Computed values

[SevenNet-l3i5 (machine-learned potential)] Pt2PbSrBa2O6 (Cm), +0.8% biaxial strain in the (010) plane: lowest optical phonon at the zone centre (negative if imaginary) = -39.57 cm⁻¹
[r2SCAN + spin-orbit coupling] SrGaAlS4 (P4/nbm), electrons: Seebeck coefficient at 600 K (doping 1e+18 per cm³) = -475 μV/K, Seebeck coefficient at 600 K (doping 1e+19 per cm³) = -280 μV/K, Seebeck coefficient at 600 K (doping 1e+20 per cm³) = -114 μV/K